Calculated properties

r2SCAN run on FeCoNi3 (I4mm), (100) surface, 7.4 Å film finished: N(E) within ~0.2 eV of E_F = 0.866 states/eV per atom, electron spin polarization in an energy window around E_F = -63.62 %, highest spin magnetic moment among all atomic sites = 3.126 μB
r²SCAN+D3(BJ)-ATM run on Ag2Cu7 (P-31m) finished: N(E) within ~0.2 eV of E_F = 0.270 states/eV per atom
WC run on FeRh2Ga3 (P4/mmm) finished: N(E) within ~0.2 eV of E_F = 0.428 states/eV per atom
r2SCAN run on TiAu2Zn (P4/mmm) finished: N(E) within ~0.2 eV of E_F = 0.780 states/eV per atom, ⟨v_F⟩ = 4.848 10⁵ m/s, intraband plasma frequency ω_p (isotropic average) = 6.182 eV, unscreened plasma energy in the basal plane = 6.556 eV, direction-averaged ρλ = 7.904 10⁻¹⁶ Ω m², resistivity–mean free path product in the basal plane = 6.645 10⁻¹⁶ Ω m²
PBEsol run on MgHf2C (R3m) finished: N(E) within ~0.2 eV of E_F = 0.616 states/eV per atom, ⟨v_F⟩ = 3.228 10⁵ m/s, Hill-averaged shear modulus G_H = 32.80 GPa, E_VRH = 88.86 GPa, intraband plasma frequency ω_p (isotropic average) = 3.740 eV, unscreened plasma energy in the basal plane = 4.224 eV
r2SCAN run on Zr5Te4 (I4/m), (001) facet, 5.7 Å thin film finished: N(E) within ~0.2 eV of E_F = 0.854 states/eV per atom
WC run on GeSi6C (P3m1), ε_biax = +1% in the (0001) plane finished: N(E) within ~0.2 eV of E_F = 0.095 states/eV per atom
r2SCAN run on Ca2AgSi (Fm-3m) finished: N(E) within ~0.2 eV of E_F = 0.397 states/eV per atom, ⟨v_F⟩ = 5.476 10⁵ m/s, intraband plasma frequency ω_p (isotropic average) = 4.123 eV, direction-averaged ρλ = 16.93 10⁻¹⁶ Ω m²
optB88-vdW run on NaMoF6 (Fm-3m), (001) facet, 12.5 Å thin film finished: N(E) within ~0.2 eV of E_F = 0.869 states/eV per atom, electron spin polarization in an energy window around E_F = 99.84 %, highest spin magnetic moment among all atomic sites = 0.844 μB
HISS run on Pt6Zn2N (Fm-3m), lattice fixed to that of Ni6Zn2N finished: N(E) within ~0.2 eV of E_F = 0.362 states/eV per atom
PBEsol+D3(BJ) run on BeHgGe2As4 (I-42m) finished: N(E) within ~0.2 eV of E_F = 0.076 states/eV per atom
optB88-vdW run on RhIr2Mg3 (P4/mmm) finished: N(E) within ~0.2 eV of E_F = 0.749 states/eV per atom
optB88-vdW run on InAu2Sb (P4/mmm) finished: N(E) within ~0.2 eV of E_F = 0.418 states/eV per atom, ⟨v_F⟩ = 10.32 10⁵ m/s
r2SCAN run on ZrIr4Sn6 (I-42m), (001) facet, 4.8 Å thin film finished: N(E) within ~0.2 eV of E_F = 0.604 states/eV per atom
PBEsol+D3 run on ordered Sn0.5Ge0.25Si0.25N (I-4) finished: N(E) within ~0.2 eV of E_F = 0.082 states/eV per atom
SCAN run on ScIrCoGe (F-43m) finished: N(E) within ~0.2 eV of E_F = 0.294 states/eV per atom, ⟨v_F⟩ = 5.278 10⁵ m/s, electron spin polarization in an energy window around E_F = 74.72 %, highest spin magnetic moment among all atomic sites = 1.383 μB
r2SCAN run on NbRh (P21/m), (010) facet, 13.6 Å thin film finished: N(E) within ~0.2 eV of E_F = 0.894 states/eV per atom
vdW-DF3-opt1 run on Sc2Pd3ZnSi4 (P-4m2) finished: N(E) within ~0.2 eV of E_F = 0.313 states/eV per atom
LDA run on FeCu2Ga (Fm-3m), at 6 GPa finished: N(E) within ~0.2 eV of E_F = 1.154 states/eV per atom, ⟨v_F⟩ = 2.328 10⁵ m/s, electron spin polarization in an energy window around E_F = -72.32 %, highest spin magnetic moment among all atomic sites = 2.258 μB
r2SCAN run on USi3 (Pm-3m) finished: N(E) within ~0.2 eV of E_F = 0.705 states/eV per atom, ⟨v_F⟩ = 4.411 10⁵ m/s, Hill-averaged shear modulus G_H = 100.7 GPa, E_VRH = 242.1 GPa, single-crystal elastic constant C11 = 246.0 GPa, single-crystal elastic constant C12 = 80.23 GPa
AM05 run on Ti2N (P-3m1) finished: N(E) within ~0.2 eV of E_F = 1.082 states/eV per atom, ⟨v_F⟩ = 2.085 10⁵ m/s
optB86b-vdW run on Ti3In (P4/mmm) finished: N(E) within ~0.2 eV of E_F = 1.016 states/eV per atom, ⟨v_F⟩ = 2.581 10⁵ m/s
r2SCAN run on CaNiLiGa (R3m), lattice fixed to that of SrNiLiGa finished: N(E) within ~0.2 eV of E_F = 0.635 states/eV per atom
SG4 run on MoRu3Ge2 (P4/mmm) finished: N(E) within ~0.2 eV of E_F = 0.546 states/eV per atom, Hill-averaged shear modulus G_H = 115.1 GPa, E_VRH = 302.2 GPa, single-crystal elastic constant C11 = 457.0 GPa, single-crystal elastic constant C12 = 140.2 GPa, single-crystal elastic constant C13 = 206.0 GPa